Computed values

According to PET-OMat-S (machine-learned potential), Ru4IrCu3Al8 (Amm2) has a shear modulus (Hill average) of 87.09 GPa, a Young's modulus (Hill average) of 222.0 GPa, a Poisson's ratio (Hill average) of 0.275, a longitudinal speed of sound in a polycrystal of 6.029 km/s, a transverse speed of sound in a polycrystal of 3.360 km/s and an elastic Debye temperature of 467.8 K.
At the DFT-r2SCAN level, Sc4MgCu2Ag (R-3m) shows a plasma frequency of 3.81 eV, a rms Fermi velocity of 3.65 ×10⁵ m/s, a resistivity times mean free path of 13.0 ×10⁻¹⁶ Ω m², a lowest plasma frequency of 3.53 eV, a highest plasma frequency of 3.95 eV and a resistivity times mean free path along best axis of 12.3 ×10⁻¹⁶ Ω m².
At the r²SCAN+rVV10 level, orthorhombic BaLaAuSe3 (Cmcm, #63) shows a volume of 28.2 Å³ per atom.
According to r²SCAN+rVV10 and r²SCAN, trigonal ordered MoSe0.5S1.5 (P3m1, #156) has a largest shear thickness coupling k2 of 0.3 %, a largest clamped film e31f of 0.01 C/m² and a largest harvesting figure of 0 GPa.
According to r²SCAN shifted to the HSE06 gap, monoclinic LiCa2PuO6 (P21/c, #14) has an onset of direct absorption at 1 per μm of 3.50 eV, a theoretical onset above band gap of 0.34 eV, an onset of direct absorption at 10 per μm of 3.67 eV, a direct absorption at 589 nm of 0.00 per μm and an efficiency of an ideal solar cell 0.5 μm thick by direct absorption of 1.3 %.
According to DFT-r2SCAN, Y2HfRh5Ga2 (P4/mbm) has a resistivity times mean free path along worst axis of 48.8 ×10⁻¹⁶ Ω m².
At the DFT-HSE06 level, rhombohedral Lu3GaO6 (R-3, #148) shows a theoretical least direct gap of 5.79 eV and a theoretical band gap with spin-orbit coupling of 5.62 eV.
According to DFT-r2SCAN, the (0001) face of hexagonal ScMgAu2Si2 (P-6m2, #187) (Au-terminated, with Si beneath and, on the other side, Mg-terminated, with Au beneath) has a mean surface energy of 1.01 J/m² and a mean tensile surface stress averaged over directions of -1.1 N/m.
According to r²SCAN+D3(BJ)-ATM, a neutral vacancy on the S sublattice (site 6 of 7) in monoclinic Nb2Mo2S7Se (Pm, #6) (24-atom cell, from the pure elements) has a defect formation energy of 3.18 eV.
At the HSE06 with r²SCAN's spin-orbit shift level, SnSb2Te4 on HfNBr shows a theoretical lower sheet's gap of 2.97 eV and a theoretical upper sheet's gap of 0.585 eV.
At the DFT-r2SCAN level, the (110) face of CsCl-type YAu (YAu-terminated, with YAu beneath) shows an outer atoms move out from slab middle (Y) of 0.05 Å and an outer atoms move out from slab middle (Au) of -0.22 Å.
At the HISS level, tetragonal NbWRu6Si4 (I4/mmm, #139) (at 2 GPa) shows a density of states within about 0.4 eV of the Fermi level of 0.319 states/eV per atom.
According to r²SCAN+rVV10, glassy Nb-Bi-La-Zn-O (cation ratio Nb:Bi:La:Zn = 47:24:15:14) (remark: a learned potential made the glass; this method failed its lab check; its conductivities tend to be low) has a Allen-Feldman thermal conductivity (600 K) of 0.796 W/(m K).
At the PET-OMat-S (machine-learned potential) level, Fe2Pt2Ni3 (I4/mmm) shows an energy of formation of -0.06 eV per atom.
At the a fit to the RPA's screening (on r²SCAN's bands) level, YSnF7 (P21) shows an inverse range of the screening of 1.41 Å⁻¹.
At the HSE06 with spin–orbit coupling level, electrons in cubic CuSc5S8 (F-43m, #216) shows a highest power factor over relaxation time (300 K) of 12 ×10¹⁰ W/(m K² s), a highest power factor over relaxation time (600 K) of 33 ×10¹⁰ W/(m K² s) and a highest power factor over relaxation time (900 K) of 54 ×10¹⁰ W/(m K² s).
At the r²SCAN+rVV10 and r²SCAN level, γ-selenium dioxide (Pmc21, #26) shows a hole Frohlich coupling of 4.20, a hole polaron binding of 271 meV and a mean longitudinal polar phonon of 61 meV.
According to DFT-r2SCAN, tetragonal PtPd (I41/amd, #141) has a theoretical band gap of 0.00 eV.
According to DFT-r2SCAN, ThSiO4 (I41/amd) has a strongest infrared line of 829 cm-1, a strongest infrared line's intensity of 2497 km/mol, a total infrared intensity of 5990 km/mol and a highest polar longitudinal frequency of 1038 cm-1.
According to DFT-r2SCAN, rhombohedral La3Pd2Pt7 (R-3m, #166) has an interband ε2 (0.5 eV) of 75, an interband ε2 (0.75 eV) of 41, an interband ε2 (1 eV) of 32, an interband ε2 (1.25 eV) of 28, an interband ε2 (1.5 eV) of 34 and an interband ε2 (2 eV) of 24.
According to DFT-r2SCAN, VGe2 (P6222) has a thermal expansion at 300 K (a) of 13.2 ppm/K, a thermal expansion at 300 K (b) of 13.2 ppm/K and a thermal expansion at 300 K (c) of 10.1 ppm/K.
According to DFT-r2SCAN, rhombohedral La8Ir3PdAu4 (R-3m, #166) has a mean Bader charge (La) of 1.48 e, a mean Bader charge (Ir) of -1.84 e, a mean Bader charge (Pd) of -1.44 e and a mean Bader charge (Au) of -1.23 e.
According to r²SCAN+rVV10, monoclinic La4N2Se3 (C2/c, #15) (at 600 K) has a cubic forces at classical thermal displacements percent of harmonic of 21, a four phonon percent of heat carrying phonons scattering of 13 and a tunnelling percent of conductivity of 21.
At the r²SCAN+rVV10 level, monoclinic Cs3Sr2UTe6 (C2/m, #12) shows a rms displacement at 298 K (Cs, a) of 0.172 Å, a rms displacement at 298 K (Cs, b) of 0.165 Å, a rms displacement at 298 K (Cs, c) of 0.146 Å, a rms displacement at 298 K (Sr, a) of 0.118 Å, a rms displacement at 298 K (Sr, b) of 0.117 Å and a rms displacement at 298 K (Sr, c) of 0.136 Å.
At the r²SCAN+rVV10 level, rocksalt mercury telluride shows a permittivity at 633 nm (ε1) of 20 and a permittivity at 633 nm (ε2) of 28.
At the DFT-r2SCAN level, tetragonal La3YCu2O8 (P4mm, #99) shows a mean field temperature of 342 K, a Curie Weiss temperature of -326 K, a magnon bandwidth of 496 meV and a fastest magnon speed of 120 km/s.
According to DFT-r2SCAN, orthorhombic Sr2ZnO3 (Pnma, #62) has a rms displacement at 298 K (O, a) of 0.086 Å, a rms displacement at 298 K (O, b) of 0.084 Å and a rms displacement at 298 K (O, c) of 0.087 Å.
At the r²SCAN+D4 level, monoclinic NdMoBO6 (P21/c, #14) shows an energy of formation of -2.83 eV per atom.
According to DFT-r2SCAN, tetragonal Zn2OSe (I-42d, #122) (at 300 K) has a lattice thermal conductivity of 11 W/(m K), an isotopically pure lattice thermal conductivity of 12 W/(m K), a lattice thermal conductivity in 100 nm grains of 5.7 W/(m K), a lattice thermal diffusivity of 5.0 mm²/s, an isochoric heat capacity of 2.24 MJ/(m³ K) and a heat capacity weighted anharmonic linewidth percent of frequency of 1.0.
At the DFT-r2SCAN level, hexagonal SrCdAsH (P63mc, #186) (at 300 K) shows a median free path (heat carriers) of 31 nm, a median speed (heat carriers) of 2.3 km/s and a median lifetime (heat carriers) of 12 ps.
At the DFT-r2SCAN level, the (103) face of tetragonal BaAu2O2 (I41/amd, #141) shows a surface ionization energy of 4.43 eV.
At the DFT-r2SCAN level, cubic Hf4Mn7Ge6 (Im-3m, #229) shows a field gradient Vzz (Hf) of 23.7 ×10²¹ V/m², a field gradient's asymmetry (Hf) of 0.00, a quadrupole coupling size (Hf) of 1930 MHz, a highest NQR line (Hf) of 414 MHz, a field gradient Vzz (Ge) of 3.35 ×10²¹ V/m² and a field gradient's asymmetry (Ge) of 0.00.